1. Ti2Cu2Au (P4/mbm): DFT-r2SCAN Ti 3d orbital occupancy per atom 3.0, titanium 3d band centre (filled states only, Fermi level at zero) -1.88 eV, Cu 3d orbital occupancy per atom 9.6, copper 3d band centre (filled states only, Fermi level at zero) -3.77 eV, Au 5d orbital occupancy per atom 9.6, gold 5d band centre (filled states only, Fermi level at zero) -5.17 eV
2. C<sub>14</sub>H<sub>21</sub>N<sub>3</sub>OS (No. 2): r2SCAN+rVV10 N 2p orbital occupancy per atom 3.7, band center ε_2p − E<sub>VBM</sub> of occupied N states -5.92 eV, S 3p orbital occupancy per atom 4.4, band center ε_3p − E<sub>VBM</sub> of occupied S states -1.07 eV
3. CuDySb<sub>2</sub> (No. 129): DFT-r2SCAN Sb 5p orbital occupancy per atom 3.6, antimony 5p band centre (filled states only, Fermi level at zero) -3.27 eV
4. Li2VSiO5 (P4/nmm): r2SCAN+U V 3d orbital occupancy per atom 3.0, band center ε_3d − E<sub>VBM</sub> of occupied V states -3.59 eV, Si 3p orbital occupancy per atom 0.9, band center ε_3p − E<sub>VBM</sub> of occupied Si states -5.53 eV, O 2p orbital occupancy per atom 5.1, band center ε_2p − E<sub>VBM</sub> of occupied O states -3.97 eV
5. ZnThAsN (No. 166): DFT-r2SCAN As 4s orbital occupancy per atom 1.7, band center ε_4s − E<sub>VBM</sub> of occupied As states -10.94 eV, As 4p orbital occupancy per atom 4.4, band center ε_4p − E<sub>VBM</sub> of occupied As states -2.72 eV, N 2p orbital occupancy per atom 3.9, band center ε_2p − E<sub>VBM</sub> of occupied N states -2.67 eV
6. Pb3Zn3(TeO6)(PO4)2 (P321): DFT-r2SCAN O 2p orbital occupancy per atom 5.1, band center ε_2p − E<sub>VBM</sub> of occupied O states -2.60 eV
7. Ga<sub>4</sub>CuCo<sub>3</sub> (No. 123): DFT-r2SCAN Ga 4p orbital occupancy per atom 2.4, gallium 4p band centre (filled states only, Fermi level at zero) -4.64 eV
8. RhPtTe<sub>2</sub> (No. 160): r2SCAN+rVV10 Te 5p orbital occupancy per atom 4.0, tellurium 5p band centre (filled states only, Fermi level at zero) -3.65 eV
9. RhBa<sub>6</sub>Se<sub>2</sub>I<sub>3</sub> (No. 12): r2SCAN+rVV10 I 5p orbital occupancy per atom 5.7, iodine 5p band centre (filled states only, Fermi level at zero) -5.39 eV
10. V12CuGa3 (Pmmm): DFT-r2SCAN V 3d orbital occupancy per atom 4.0, vanadium 3d band centre (filled states only, Fermi level at zero) -1.54 eV, Cu 3d orbital occupancy per atom 9.6, copper 3d band centre (filled states only, Fermi level at zero) -3.76 eV, Ga 4s orbital occupancy per atom 1.2, gallium 4s band centre (filled states only, Fermi level at zero) -7.34 eV
11. PtCrTiO6 (P42nm): DFT-r2SCAN O 2p orbital occupancy per atom 4.9, oxygen 2p band centre (filled states only, Fermi level at zero) -4.11 eV
12. BaSrBi4 (Pm): r2SCAN+rVV10 Ba 5p orbital occupancy per atom 6.0, barium 5p band centre (filled states only, Fermi level at zero) -14.12 eV, Bi 6s orbital occupancy per atom 1.9, bismuth 6s band centre (filled states only, Fermi level at zero) -10.96 eV, Bi 6p orbital occupancy per atom 3.7, bismuth 6p band centre (filled states only, Fermi level at zero) -2.50 eV
13. Cr<sub>2</sub>KCs<sub>3</sub>Br<sub>9</sub> (No. 164): r2SCAN+U+rVV10 Cs 5p orbital occupancy per atom 6.0, band center ε_5p − E<sub>VBM</sub> of occupied Cs states -7.97 eV, K 3p orbital occupancy per atom 6.0, band center ε_3p − E<sub>VBM</sub> of occupied K states -13.28 eV, Cr 3d orbital occupancy per atom 4.6, band center ε_3d − E<sub>VBM</sub> of occupied Cr states -2.88 eV
14. CoK<sub>2</sub>RbH<sub>6</sub> (No. 225): DFT-r2SCAN H 1s orbital occupancy per atom 1.4, band center ε_1s − E<sub>VBM</sub> of occupied H states -2.53 eV
15. Ir<sub>2</sub>LaB<sub>2</sub>C (No. 139): DFT-r2SCAN B 2p orbital occupancy per atom 2.5, boron 2p band centre (filled states only, Fermi level at zero) -4.80 eV, C 2p orbital occupancy per atom 3.3, carbon 2p band centre (filled states only, Fermi level at zero) -3.80 eV
16. CsCl-type ZnNd: DFT-r2SCAN Nd 5d orbital occupancy per atom 2.7, neodymium 5d band centre (filled states only, Fermi level at zero) -1.59 eV, Zn 3d orbital occupancy per atom 9.9, zinc 3d band centre (filled states only, Fermi level at zero) -7.23 eV
17. quadruple perovskite Fe<sub>4</sub>Cu<sub>3</sub>CeO<sub>12</sub>: r2SCAN+U Fe 3d orbital occupancy per atom 5.7, iron 3d band centre (filled states only, Fermi level at zero) -6.28 eV, O 2p orbital occupancy per atom 5.0, oxygen 2p band centre (filled states only, Fermi level at zero) -3.85 eV
18. C<sub>3</sub>H<sub>5</sub>CuN<sub>4</sub>S (No. 14): r2SCAN+rVV10 H 1s orbital occupancy per atom 0.6, band center ε_1s − E<sub>VBM</sub> of occupied H states -5.81 eV, S 3p orbital occupancy per atom 3.8, band center ε_3p − E<sub>VBM</sub> of occupied S states -4.56 eV
19. InPt<sub>4</sub>Sc<sub>3</sub> (No. 51): DFT-r2SCAN In 5p orbital occupancy per atom 2.4, indium 5p band centre (filled states only, Fermi level at zero) -3.89 eV
20. RuY<sub>3</sub>La (No. 8): DFT-r2SCAN Ru 4d orbital occupancy per atom 7.5, ruthenium 4d band centre (filled states only, Fermi level at zero) -2.03 eV
21. GaFeY<sub>2</sub> (No. 123): DFT-r2SCAN Y 4d orbital occupancy per atom 2.2, yttrium 4d band centre (filled states only, Fermi level at zero) -1.73 eV, Fe 3d orbital occupancy per atom 6.7, iron 3d band centre (filled states only, Fermi level at zero) -2.17 eV, Ga 4s orbital occupancy per atom 1.2, gallium 4s band centre (filled states only, Fermi level at zero) -6.21 eV
22. Sn<sub>3</sub>RuLa<sub>4</sub> (No. 25): DFT-r2SCAN Sn 5s orbital occupancy per atom 1.3, tin 5s band centre (filled states only, Fermi level at zero) -7.28 eV, Sn 5p orbital occupancy per atom 2.8, tin 5p band centre (filled states only, Fermi level at zero) -2.06 eV
23. BiAc<sub>2</sub>Rb<sub>3</sub>Se<sub>6</sub> (No. 12): r2SCAN+rVV10 Ac 5f orbital occupancy per atom 0.5, band center ε_5f − E<sub>VBM</sub> of occupied Ac states -2.07 eV, Se 4p orbital occupancy per atom 4.8, band center ε_4p − E<sub>VBM</sub> of occupied Se states -0.95 eV
24. Rb<sub>2</sub>AsH (No. 63): r2SCAN+rVV10 Rb 4p orbital occupancy per atom 6.0, band center ε_4p − E<sub>VBM</sub> of occupied Rb states -11.69 eV, As 4s orbital occupancy per atom 1.7, band center ε_4s − E<sub>VBM</sub> of occupied As states -9.13 eV, As 4p orbital occupancy per atom 4.4, band center ε_4p − E<sub>VBM</sub> of occupied As states -0.91 eV
25. ZnAg<sub>2</sub> (No. 139): DFT-r2SCAN Ag 4d orbital occupancy per atom 9.9, silver 4d band centre (filled states only, Fermi level at zero) -5.10 eV, Zn 3d orbital occupancy per atom 10, zinc 3d band centre (filled states only, Fermi level at zero) -7.81 eV
26. Sn2TeS3 (C2/m): r2SCAN+rVV10 Sn 5s orbital occupancy per atom 1.2, band center ε_5s − E<sub>VBM</sub> of occupied Sn states -7.79 eV, Sn 5p orbital occupancy per atom 2.1, Te 5s orbital occupancy per atom 1.8, band center ε_5s − E<sub>VBM</sub> of occupied Te states -10.28 eV, Te 5p orbital occupancy per atom 4.2
27. Li2EuGeS4 (I-42m): DFT-r2SCAN S 3p orbital occupancy per atom 4.8, band center ε_3p − E<sub>VBM</sub> of occupied S states -4.08 eV
28. Cu2ZnSnSe2S2 (Fmm2): DFT-r2SCAN Cu 3d orbital occupancy per atom 9.8, band center ε_3d − E<sub>VBM</sub> of occupied Cu states -1.96 eV, Zn 3d orbital occupancy per atom 10, band center ε_3d − E<sub>VBM</sub> of occupied Zn states -7.47 eV, Sn 5s orbital occupancy per atom 1.3, band center ε_5s − E<sub>VBM</sub> of occupied Sn states -8.93 eV
29. SnZnRhCo (No. 216): DFT-r2SCAN Sn 5s orbital occupancy per atom 1.4, tin 5s band centre (filled states only, Fermi level at zero) -8.75 eV, Sn 5p orbital occupancy per atom 3.1, tin 5p band centre (filled states only, Fermi level at zero) -4.25 eV
30. Y2RhCu (Amm2): DFT-r2SCAN Y 4d orbital occupancy per atom 2.0, yttrium 4d band centre (filled states only, Fermi level at zero) -2.09 eV, Rh 4d orbital occupancy per atom 8.5, rhodium 4d band centre (filled states only, Fermi level at zero) -2.32 eV, Cu 3d orbital occupancy per atom 9.7, copper 3d band centre (filled states only, Fermi level at zero) -3.35 eV
31. Ag<sub>2</sub>Mg<sub>7</sub>Sr<sub>3</sub> (No. 166): DFT-r2SCAN Ag 4d orbital occupancy per atom 9.9, silver 4d band centre (filled states only, Fermi level at zero) -5.14 eV
32. Cu<sub>3</sub>Pt<sub>12</sub>Co (No. 123): DFT-r2SCAN Co 3d orbital occupancy per atom 7.5, cobalt 3d band centre (filled states only, Fermi level at zero) -2.90 eV, Pt 5d orbital occupancy per atom 9.0, platinum 5d band centre (filled states only, Fermi level at zero) -3.50 eV, Cu 3d orbital occupancy per atom 9.7, copper 3d band centre (filled states only, Fermi level at zero) -2.32 eV